Calculated properties

At the r2SCAN meta-GGA level, zinc-blende aluminum monophosphide shows an atomic volume of 20.6 Å3/atom.
At the r2SCAN+rVV10 level, KTl5S3 (R3) shows a calculated density of 6.97 g/cm³ and a cohesive energy of 2.99 eV per atom.
At the DFT (PBEsol) level, hexagonal trirubidium antimonide (remark: without LO-TO splitting) shows an ω_max(Γ) of 93 cm⁻¹.
Measurements on AgCrSnS4 (cubic, Fd-3m) find a density of 4.61 g/cm³ (polycrystal, directly measured, below X-ray density). At the r2SCAN meta-GGA level, AgCrSnS4 (Imma) shows a calculated density of 4.69 g/cm³, a signed distance to the hull of all other phases (positive above) of -34 meV per atom and a cohesive energy of 3.73 eV per atom.
At the DFT (PBEsol) level, RuNbCN (R3m) shows an atomic volume of 10.5 Å3/atom.
When ZrC (Fm-3m) is measured, a = 4.698 Å (B1 (NaCl), MC_x) and the density is 6.56 g/cm³ (cubic, theoretical). According to DFT (PBEsol), cubic zirconium(IV) carbide has a lattice parameter along the a axis of 4.672 Å, a calculated density of 6.726 g/cm³ and an average nearest-neighbor distance of 2.336 Å.
At the r2SCAN meta-GGA level, Zr3TiO8 (I-42m) shows a static εr of 38.5.
According to DFT (PBEsol), CuIr (P-3m1) (remark: without LO-TO splitting) has an ω_max(Γ) of 250 cm⁻¹.
At the HSE06 hybrid DFT level, Cs4UO5 (I4/m) shows a theoretical E_gap of 3.36 eV.
At the DFT-LDA level, antimony sulphoiodide (Pnma) (+2.25% uniaxial strain along [001]) shows a hole conductivity effective mass (directional harmonic mean) of 0.544 m0.
According to PW91, Al2Mo (I4/mcm) (on the lattice of Al2Cu) has a N(E) within ~0.4 eV of EF of 0.652 states/eV per atom.
According to r2SCAN meta-GGA, rubidium perrhenate (I4_1/amd) has a static εr of 4.0.
According to r2SCAN+rVV10, CaAu4Cd2 (I4/mmm) has a majority-minus-minority spin polarisation of the current of 0.0 %, a vF (rms) of 8.66 10⁵ m/s, a ħω_p (minimum over directions) of 5.07 eV, a product of bulk resistivity and electron mean free path of 16.7 10⁻¹⁶ Ω m², a ρλ along the best axis of 15.8 10⁻¹⁶ Ω m² and a product of bulk resistivity and mean free path along the least favourable axis of 19.0 10⁻¹⁶ Ω m².
According to r2SCANh, Ra2ThTiO6 (Amm2) has a total magnetic moment per atom of 0.00 μB per atom.
According to r2SCAN meta-GGA, Zr2Ni3Rh3 (Pmmm) has a total magnetic moment per atom of 0.23 μB per atom.
According to PET-OMAD-S (machine-learned potential), Ga2TeSe (Cm) (remark: doubtful: it includes the strain energy of another functional's geometry) has a heat of formation of -0.41 eV per atom.